Q: What does r2SCAN meta-GGA give for LaSiO3F in No. 190?
A: The mean Bader basin volume V_Bader of La is 17.3 Å³, the mean Bader basin volume V_Bader of Si is 2.8 Å³, the mean Bader basin volume V_Bader of O is 15.2 Å³ and the mean Bader basin volume V_Bader of F is 13.1 Å³.

Task: estimate the r²SCAN+rVV10 result for Ra2GeTe2Se2 in P21/m.
Answer: calculated lowest direct energy gap with spin–orbit effects 1.07 eV

Task: estimate the r²SCAN+rVV10 result for the (0001) surface of Bi3InTe6 in R3m.
Answer: surface formation energy 0.16 J/m²

Task: estimate the r²SCAN+U result for CoCeRbF6 in No. 74.
Answer: conduction-band density-of-states effective mass 38 m₀, CB effective density of states at room temperature 5.8e+21 cm⁻³, energy offset of the next same-spin conduction band 0.05 eV, hole DOS effective mass 39 m₀, valence band effective density of states N_v at room temperature 6.2e+21 cm⁻³ and spacing between the uppermost valence band and the next one of like spin 1.57 eV

Q: What does r2SCAN meta-GGA give for SrLiC3O3N3 in No. 15?
A: The formation energy is -1.31 eV per atom.

Q: What does r2SCAN meta-GGA give for SnBi2CaO8 in No. 65 (at 600 K)?
A: The ω at 50% κ_ph accumulation (100 nm grains) is 73 1/cm and the ω at 90% κ_ph accumulation (100 nm grains) is 207 1/cm.

Task: estimate the N12 result for C7H8Te in P21 (remark: doubtful).
Answer: effective mass of electrons 2.62 m₀

Q: What does r²SCAN + spin-orbit coupling give for FeMnZrHf in No. 216?
A: The orbital magnetic moment of hafnium with spins along the a axis is -0.038 μ_B, the orbital magnetic moment of zirconium with spins along the a axis is -0.034 μ_B, the orbital magnetic moment of manganese with spins along the a axis is -0.030 μ_B and the orbital magnetic moment of iron with spins along the a axis is 0.059 μ_B.

Task: estimate the GGA-PBEsol result for Hg2GeTe4 in No. 82 (+1.12% shear strain between [001] and [100]).
Answer: frequency of the lowest Γ-point optical mode (negative values denote imaginary frequencies) 33.86 1/cm

Task: estimate the r2SCAN meta-GGA result for MgHf3Zr4N8 in R-3m.
Answer: minimum hafnium–nitrogen bond distance d_min 2.24 Å, minimum magnesium–nitrogen bond distance d_min 2.24 Å and minimum zirconium–nitrogen bond distance d_min 2.30 Å

Task: estimate the r2SCAN meta-GGA result for Mg substituting for Pt in L12 Fe3Pt in Pm-3m (1 in 8).
Answer: substitution energy 1.75 eV

Q: What does r²SCAN+rVV10 give for AgCs2Se6 in No. 2?
A: The first-neighbor distance r(Se–Se) is 2.36 Å, the minimum silver–selenium bond distance d_min is 2.59 Å and the minimum cesium–selenium bond distance d_min is 3.59 Å.

Q: What does r²SCAN+rVV10 give for glassy Zn0.63Ga0.22Si0.15O1.26 (remark: a learned potential made the glass)?
A: The average BEC of Ga is 2.86 e, the average BEC of O is -1.92 e, the average BEC of Si is 3.22 e and the average BEC of Zn is 2.09 e.

Task: estimate the r2SCAN meta-GGA result for Rh3MgY2 in No. 164.
Answer: imaginary part of the interband dielectric function at 0.5 eV 58, imaginary part of the interband dielectric function at 0.75 eV 50, imaginary part of the interband dielectric function at 1 eV 41, imaginary part of the interband dielectric function at 1.25 eV 28, imaginary part of the interband dielectric function at 1.5 eV 19 and imaginary part of the interband dielectric function at 2 eV 12

Task: estimate the r²SCAN with HSE06 band edges result for a vanadium atom occupying a Ca lattice site in CaAs2O6 in No. 162 (remark: further charges may be stable).
Answer: (+3/+2) charge transition level above the VBM 1.67 eV, (+3/+2) charge transition level below the CBM 4.04 eV, (+2/+1) charge transition level above the VBM 2.07 eV, (+2/+1) charge transition level below the CBM 3.64 eV, (+1/0) charge transition level above the VBM 3.12 eV and (+1/0) charge transition level below the CBM 2.59 eV

Q: What does r2SCAN meta-GGA give for InPdBa in No. 198?
A: The formation energy is -0.67 eV per atom.

Task: estimate the r2SCAN meta-GGA result for Cu2NiY2 in No. 12.
Answer: B_0 64 GPa

Q: What does r2SCAN meta-GGA give for Sr2ZnIn8 in P4/mmm?
A: The shear elastic modulus is 18.1 GPa, the elastic modulus is 47.1 GPa, the Poisson's ratio is 0.30, the density ρ is 6.50 g/cm^3, the bulk modulus is 39.1 GPa and the universal anisotropy factor A_U is 0.02.

Task: estimate the GGA-PBEsol result for In3GaAs4 in P-4m2 (+0.75% biaxial strain in the (110) plane).
Answer: frequency of the lowest Γ-point optical mode (negative values denote imaginary frequencies) 45.28 1/cm

Q: What does PET-MAD-S 1.6+D3(BJ) (machine-learned potential) give for TaNaI6 in No. 12 (-2% biaxial strain in the (010) plane)?
A: The elastic strain energy is 3.625 meV/atom and the average in-plane stress (tensile positive) is -0.811 GPa.

Q: What does HSE06 + spin-orbit coupling give for the Si0.8125Ge0.09375Sn0.09375/Ge heterojunction on Ge(001)?
A: The conduction-band offset (second layer minus the first layer) is 0.495 eV, the valence-band offset (first layer minus the second layer) is -0.377 eV, the calculated energy gap of the first layer is 0.598 eV and the calculated energy gap of the second layer is 0.716 eV.

Task: estimate the r2SCAN meta-GGA result for Cd2V2O7 in C2/m.
Answer: EFG V_zz (Cd) 5.87 ×10²¹ V/m², Cd-site field-gradient asymmetry parameter 0.45, EFG V_zz (V) 5.24 ×10²¹ V/m², V-site field-gradient asymmetry parameter 0.35, magnitude of the V quadrupole coupling constant 6.59 MHz and highest nuclear quadrupole resonance frequency of vanadium 1.39 MHz

Task: estimate the r²SCAN+rVV10 result for PdNiS4 in No. 15.
Answer: shear elastic modulus 29.9 GPa, elastic modulus 75.3 GPa, Poisson's ratio 0.26, density ρ 4.44 g/cm^3, bulk modulus 27.7 GPa and universal anisotropy factor A_U 20

Task: estimate the r²SCAN+rVV10 result for LiGe2As3 in No. 9.
Answer: V/N 22.6 Å³/atom